## Cd3Zn2Te5 (R3m), +1.5% uniaxial strain along [11-20]
PET-OMat-S (machine-learned potential) results
cell volume per atom: 33.8 Å³/atom